{"formula": "NbY3O7", "sg": "P-1", "case": "(102) face, terminated by O over O and O, from the bulk band edges", "xc": "r2SCAN", "surface electron affinity χ [eV]": 3.33}
{"formula": "SnMgCu2Te4", "sg": "I-42m", "case": "(101) face, terminated by half a plane of Mg over Te, from the bulk band edges", "xc": "HSE06", "surface electron affinity χ [eV]": 4.69}
{"formula": "SnMnGeO6", "sg": "P4_2nm", "case": "(101) face, terminated by O over MnO, from the bulk band edges", "xc": "HSE06", "surface electron affinity χ [eV]": 6.23}
{"formula": "SrNi(CN)4·5H2O", "sg": "C2/m", "case": "(11-2) face, terminated by SrN2H2 over C2N2H3O2, from the bulk band edges", "xc": "r2SCAN+rVV10", "surface electron affinity χ [eV]": 4.13}